We ran DFT-r2SCAN on LaB3O6 (C2/c) and found that its magnetic moment per atom is 0.00 μB/atom. When tetragonal Ga2Co2Mg (P4/m, tetragonal) is calculated with DFT-r2SCAN, the magnetic moment per atom is 0.00 μB/atom. We ran r2SCAN+rVV10 on Ce2PdCuSb4 (P-4m2) and found that its magnetic moment per atom is 0.00 μB/atom. When tetragonal AgAuEr (I4mm, tetragonal) is calculated with DFT-HSE06, the magnetic moment per atom is 1.01 μB/atom. When tetragonal BiInLa6 (P4/mmm, tetragonal) is calculated with DFT-r2SCAN, the magnetic moment per atom is 0.16 μB/atom. We ran DFT-PBEsol on the (110) surface plane of tetragonal PtCo2 (I4/mmm, tetragonal) (7.4 Å film) and found that its magnetic moment per atom is 1.33 μB/atom. We ran DFT-HSE06 on CaScInO4 (Pnma) and found that its magnetic moment per atom is 0.00 μB/atom. We ran DFT-HSE06 on cubic tetramanganese nitride (Pm-3m, cubic) (+1.5% biaxial strain in the (110) plane) and found that its magnetic moment per atom is 2.71 μB/atom. As measured, unstrained Mn4N (Pm-3m) has a saturation moment per atom of 0.2 μB.